Computed values

paralstonite BaCa(CO₃)₂; DFT (r2SCAN); highest linear electro-optical (Pockels) coefficient: 0.54 pm/V; maximum electro-optic figure of merit n³r: 2.56 pm/V; maximum n³r/ε with ε along the applied field: 0.33 pm/V
K₂CdSn (space group Cmcm, no. 63); DFT (r2SCAN); highest linear electro-optical (Pockels) coefficient: 0.00 pm/V; maximum electro-optic figure of merit n³r: 0.00 pm/V; maximum n³r/ε with ε along the applied field: 0.00 pm/V
Ba₄Hf₃TiO₁₂ (space group Amm2, no. 38); DFT (r2SCAN); highest linear electro-optical (Pockels) coefficient: 5.65 pm/V; maximum electro-optic figure of merit n³r: 53.1 pm/V; maximum n³r/ε with ε along the applied field: 1.45 pm/V
BiAlTeCl₄ (space group I4̄, no. 82); r²SCAN and r²SCAN+rVV10; highest linear electro-optical (Pockels) coefficient: 4.60 pm/V; maximum electro-optic figure of merit n³r: 36.3 pm/V; maximum n³r/ε with ε along the applied field: 4.03 pm/V
Ag2CdSiS4 (space group I-42m); DFT (r2SCAN); highest linear electro-optical (Pockels) coefficient: 2.71 pm/V; maximum electro-optic figure of merit n³r: 38.6 pm/V; maximum n³r/ε with ε along the applied field: 4.25 pm/V
Pb₂TiO(SeO₃)₂ClF (space group P2₁, no. 4); DFT (r2SCAN); highest linear electro-optical (Pockels) coefficient: 15.9 pm/V; maximum electro-optic figure of merit n³r: 161 pm/V; maximum n³r/ε with ε along the applied field: 3.85 pm/V
wurtzite InP; r²SCAN and r²SCAN+rVV10; highest linear electro-optical (Pockels) coefficient: 2.75 pm/V; maximum electro-optic figure of merit n³r: 79.8 pm/V; maximum n³r/ε with ε along the applied field: 6.37 pm/V
ZnIn₃AsTe₄ (space group P1, no. 1); r²SCAN and r²SCAN+rVV10; highest linear electro-optical (Pockels) coefficient: 6.31 pm/V; maximum electro-optic figure of merit n³r: 180 pm/V; maximum n³r/ε with ε along the applied field: 14.5 pm/V
Bi₃W₂SbO₁₂ (space group P1, no. 1); DFT (r2SCAN); highest linear electro-optical (Pockels) coefficient: 20.3 pm/V; maximum electro-optic figure of merit n³r: 274 pm/V; maximum n³r/ε with ε along the applied field: 5.34 pm/V
Cs₂Ba₂(CO₃)₃ (space group I2₁3, no. 199); DFT (r2SCAN); highest linear electro-optical (Pockels) coefficient: 0.25 pm/V; maximum electro-optic figure of merit n³r: 1.08 pm/V; maximum n³r/ε with ε along the applied field: 0.14 pm/V; n: 1.629
Ca2TiO(PO4)2 (space group Cc); DFT (r2SCAN); highest linear electro-optical (Pockels) coefficient: 34.9 pm/V; maximum electro-optic figure of merit n³r: 248 pm/V; maximum n³r/ε with ε along the applied field: 6.96 pm/V
IrPS (space group P2₁3, no. 198); DFT (r2SCAN); highest linear electro-optical (Pockels) coefficient: 0.01 pm/V; maximum electro-optic figure of merit n³r: 0.65 pm/V; maximum n³r/ε with ε along the applied field: 0.04 pm/V; n: 3.608